Computed values

formula & space group & functional & mean sound velocity (Debye average) [km/s] & maximum sound velocity over all directions [km/s] & lowest elastic wave velocity along any direction [km/s] & Z$_{ac}$ (polycrystalline) [MRayl] & Cahill minimum thermal conductivity κ$_{min}$ at room temperature [W/(m·K)] \\
\hline
B$_5$C$_2$ & P2$_1$/c, monoclinic & DFT (r2SCAN) & 10.68 & 16.31 & 8.49 & 39.7 & 1.83 \\